Calculated properties

* La3Ir2B2N3 in I4/mmm: DFT (r2SCAN) interband part of Im ε(ω) at a photon energy of 0.5 eV 4.4, interband part of Im ε(ω) at a photon energy of 0.75 eV 3.9, interband part of Im ε(ω) at a photon energy of 1 eV 7.6, interband part of Im ε(ω) at a photon energy of 1.25 eV 7.3, interband part of Im ε(ω) at a photon energy of 1.5 eV 6.5, interband part of Im ε(ω) at a photon energy of 2 eV 9.3
* tetragonal Fe4 Pt1 Rh5 in P4/mmm: DFT (r2SCAN) interband part of Im ε(ω) at a photon energy of 0.5 eV 51, interband part of Im ε(ω) at a photon energy of 0.75 eV 50, interband part of Im ε(ω) at a photon energy of 1 eV 44, interband part of Im ε(ω) at a photon energy of 1.25 eV 34, interband part of Im ε(ω) at a photon energy of 1.5 eV 31, interband part of Im ε(ω) at a photon energy of 2 eV 28
* tetragonal Ag1 Al2 in P4/nmm: DFT (r2SCAN) interband part of Im ε(ω) at a photon energy of 3 eV 7.2, interband part of Im ε(ω) at a photon energy of 5 eV 1.8
* hexagonal Ga3 Ir2 Ti3 in P-62m: DFT (r2SCAN) interband part of Im ε(ω) at a photon energy of 3 eV 20, interband part of Im ε(ω) at a photon energy of 5 eV 12
* orthorhombic Mg3 Zn13 in Amm2: DFT (r2SCAN) interband part of Im ε(ω) at a photon energy of 3 eV 6.9, interband part of Im ε(ω) at a photon energy of 5 eV 1.4
* BaAg2Zn3 in P6/mmm: DFT (r2SCAN) interband part of Im ε(ω) at a photon energy of 0.5 eV 67, interband part of Im ε(ω) at a photon energy of 0.75 eV 41, interband part of Im ε(ω) at a photon energy of 1 eV 33, interband part of Im ε(ω) at a photon energy of 1.25 eV 28, interband part of Im ε(ω) at a photon energy of 1.5 eV 22, interband part of Im ε(ω) at a photon energy of 2 eV 14
* cubic Al20 Ti2 Y1 in Fd-3m: DFT (r2SCAN) interband part of Im ε(ω) at a photon energy of 0.5 eV 120, interband part of Im ε(ω) at a photon energy of 0.75 eV 140, interband part of Im ε(ω) at a photon energy of 1 eV 110, interband part of Im ε(ω) at a photon energy of 1.25 eV 72, interband part of Im ε(ω) at a photon energy of 1.5 eV 46, interband part of Im ε(ω) at a photon energy of 2 eV 29
* monoclinic Ca3 Ni1 Zn1 in C2/m: DFT (r2SCAN) interband part of Im ε(ω) at a photon energy of 3 eV 5.6, interband part of Im ε(ω) at a photon energy of 5 eV 2.6